SG4 run on MgAsTe (Pmn2₁) (remark: doubtful: it relaxed to a cell whose proportions differ from the given one's by over 8%) finished: cell volume V (Z = 2) = 144.2 Å³
r²SCAN run on CdIn₂SiAs₄ (I4̄2m) finished: cell volume V (16 atoms) = 419.0 Å³
r²SCAN run on Sr₆C₃₂F₇ (R3) finished: cell volume V (hexagonal axes, Z = 3) = 1887 Å³, volume per atom = 13.98 Å³
r²SCAN run on Ca₈Sn₂Te₉ (P3̄m1) finished: cell volume V (19 atoms) = 640.3 Å³